First-principles data

Within MACE-MPA-0 (machine-learned potential), Pt2Si (I4/mmm) (+2% uniaxial strain along [001], other dimensions held) is found to have a wavenumber of the lowest-lying optical phonon at the Brillouin zone centre (negative if imaginary) of 133.9 1/cm.
Zr4InSnN2 (P-6m2) was studied in HSE06, where its wavenumber of the lowest-lying optical phonon at the Brillouin zone centre (negative if imaginary) equals 66.08 1/cm.
HfCuAl5 (P4/mmm, tetragonal) was studied in PBEsol, where its wavenumber of the lowest-lying optical phonon at the Brillouin zone centre (negative if imaginary) equals 124.1 1/cm, its ρph(300 K) in the ab plane equals 18.32 μΩ cm, its c-axis ρe-ph at 300 K equals 20.86 μΩ cm, its total EPC strength λ equals 0.569 and its conduction-electron mean free path at 300 K equals 6.483 nm.
CsMgBeBr5 (P1, triclinic) (fixed CsMgBeCl5 cell) was studied in r²SCAN, where its wavenumber of the lowest-lying optical phonon at the Brillouin zone centre (negative if imaginary) equals 47.92 1/cm.
Within PBEsol, YScZr (I4mm) is found to have a wavenumber of the lowest-lying optical phonon at the Brillouin zone centre (negative if imaginary) of 108.4 1/cm.
ZrAgGa2 (P4/mmm, tetragonal) (at p = 3 GPa) was studied in HSE06, where its wavenumber of the lowest-lying optical phonon at the Brillouin zone centre (negative if imaginary) equals 98.45 1/cm.
YTi2N3 (I4/mmm) (at 1.5 GPa) was studied in HSE06, where its wavenumber of the lowest-lying optical phonon at the Brillouin zone centre (negative if imaginary) equals 180.6 1/cm.
SrTiO3 (R-3, rhombohedral) was studied in PBEsol, where its wavenumber of the lowest-lying optical phonon at the Brillouin zone centre (negative if imaginary) equals 133.9 1/cm, its mean clamped-ion dielectric constant equals 4.682, its n_avg (long-wavelength limit, mean over directions) equals 2.164 and its ne − no equals -0.214. In the lab, SrTiO3 (Pm-3m) shows an electronic permittivity of 6.1 (from refractive index squared) and a refractive index of 2.2907 (at 1400 nm). In the lab, SrTiO3 (phase not stated) shows a size of the birefringence of 0.0024 (single crystal, fully 18O-substituted, approximate low-temperature maximum, under 1.40 kV/cm along [110], rotating analyzer).
Co7Cu (Fm-3m) was studied in r²SCAN, where its wavenumber of the lowest-lying optical phonon at the Brillouin zone centre (negative if imaginary) equals 127.9 1/cm.
Within PBEsol, Rh2PdAuNi4Ge4 (I4mm, tetragonal) (biaxially strained by +1.6% in the (001) plane) is found to have a wavenumber of the lowest-lying optical phonon at the Brillouin zone centre (negative if imaginary) of 64.43 1/cm.
Hg4SSe2Te (R3m) was studied in r²SCAN, where its wavenumber of the lowest-lying optical phonon at the Brillouin zone centre (negative if imaginary) equals 15.05 1/cm.
Within r²SCAN, Ta4Re (R-3m, rhombohedral) is found to have a wavenumber of the lowest-lying optical phonon at the Brillouin zone centre (negative if imaginary) of 141.2 1/cm.
Within PET-OMat-S (machine-learned potential), ferroelectric LiNbO3 (R3c) (-0.5% biaxial strain in the (11-20) plane) is found to have a wavenumber of the lowest-lying optical phonon at the Brillouin zone centre (negative if imaginary) of 132.7 1/cm.
CuWSe4 (P2/c, monoclinic) was studied in PBEsol, where its wavenumber of the lowest-lying optical phonon at the Brillouin zone centre (negative if imaginary) equals -65.20 1/cm.
Within HSE06, PdSn2 (Fm-3m, cubic) is found to have a wavenumber of the lowest-lying optical phonon at the Brillouin zone centre (negative if imaginary) of 129.5 1/cm.
Within PBEsol, Nb3Mo3Ge2Si (P-62m, hexagonal) is found to have a wavenumber of the lowest-lying optical phonon at the Brillouin zone centre (negative if imaginary) of 114.2 1/cm, a ρph(300 K) in the ab plane of 86.87 μΩ cm, a c-axis ρe-ph at 300 K of 38.73 μΩ cm, a total EPC strength λ of 0.344 and a conduction-electron mean free path at 300 K of 4.540 nm.
Sn2S3Se (P-1, triclinic) (biaxially strained by -0.8% in the (100) plane) was studied in rVV10, where its wavenumber of the lowest-lying optical phonon at the Brillouin zone centre (negative if imaginary) equals 59.51 1/cm.
Within PET-OMat-S (machine-learned potential), TaWMo4 (Cmmm, orthorhombic) (biaxially strained by -1% in the (010) plane) is found to have a wavenumber of the lowest-lying optical phonon at the Brillouin zone centre (negative if imaginary) of 138.4 1/cm.
Within SevenNet-l3i5 (machine-learned potential), Mg2LaAs2 (P-3m1) is found to have a wavenumber of the lowest-lying optical phonon at the Brillouin zone centre (negative if imaginary) of 82.05 1/cm.
Ti3Te2Se (R32, rhombohedral) was studied in optB88-vdW, where its wavenumber of the lowest-lying optical phonon at the Brillouin zone centre (negative if imaginary) equals 119.6 1/cm.
Within r²SCAN, Li2TlAlSe4 (I-4, tetragonal) (biaxially strained by -1% in the (001) plane) is found to have a wavenumber of the lowest-lying optical phonon at the Brillouin zone centre (negative if imaginary) of 59.22 1/cm, a mean clamped-ion dielectric constant of 5.908 and a n_avg (long-wavelength limit, mean over directions) of 2.431.
Within EAM (force field), TaTiPt10 (C2/m, monoclinic) is found to have a wavenumber of the lowest-lying optical phonon at the Brillouin zone centre (negative if imaginary) of 43.66 1/cm.
Within PET-MAD-S 1.6 (machine-learned potential), Hf4GaAlN2 (P-6m2, hexagonal) is found to have a wavenumber of the lowest-lying optical phonon at the Brillouin zone centre (negative if imaginary) of 58.90 1/cm.
Within PET-OMAD-S (machine-learned potential), MgBe2Zn2S5 (R3m, rhombohedral) is found to have a wavenumber of the lowest-lying optical phonon at the Brillouin zone centre (negative if imaginary) of 45.99 1/cm, an average lattice thermal conductivity at 300 K of 15.37 W m⁻¹ K⁻¹, a κL (⊥ c, 300 K) of 19.59 W m⁻¹ K⁻¹, a κL along the c axis at 300 K of 6.914 W m⁻¹ K⁻¹ and an orientation-averaged phonon thermal conductivity at 300 K for isotopically pure material of 16.10 W m⁻¹ K⁻¹.
Nb3C2 (P4/mbm, tetragonal) (fixed Nb3B2 cell) was studied in PBEsol, where its wavenumber of the lowest-lying optical phonon at the Brillouin zone centre (negative if imaginary) equals 69.32 1/cm.
Within PBEsol, Sb2B3P4As (R3m) (on the lattice of Al2B3P4As) is found to have a wavenumber of the lowest-lying optical phonon at the Brillouin zone centre (negative if imaginary) of -71.61 1/cm.
beta-cristobalite SiO2 (I-42d, tetragonal) was studied in r²SCAN, where its wavenumber of the lowest-lying optical phonon at the Brillouin zone centre (negative if imaginary) equals 140.3 1/cm.
Within r²SCAN, GaNbO4 (C2/m, monoclinic) (biaxially strained by +1.5% in the (001) plane) is found to have a wavenumber of the lowest-lying optical phonon at the Brillouin zone centre (negative if imaginary) of 99.02 1/cm, a mean clamped-ion dielectric constant of 4.245 and a n_avg (long-wavelength limit, mean over directions) of 2.060.
Within r²SCAN, Ca3Cu2Zn2P4 (P-3m1, trigonal) (uniaxial strain ε = -3% along [0001]) is found to have a wavenumber of the lowest-lying optical phonon at the Brillouin zone centre (negative if imaginary) of 63.80 1/cm.
NiPtPd8Bi2 (C2/m) (at 4.5 GPa) was studied in r²SCAN, where its wavenumber of the lowest-lying optical phonon at the Brillouin zone centre (negative if imaginary) equals 72.04 1/cm.
Sn2GeSi5 (Cmm2, orthorhombic) was studied in PET-OMAD-S (machine-learned potential), where its wavenumber of the lowest-lying optical phonon at the Brillouin zone centre (negative if imaginary) equals 54.40 1/cm.
Within r²SCAN, C15 NbCo2 (Fd-3m, cubic) (biaxially strained by +2% in the (001) plane) is found to have a wavenumber of the lowest-lying optical phonon at the Brillouin zone centre (negative if imaginary) of -79.81 1/cm.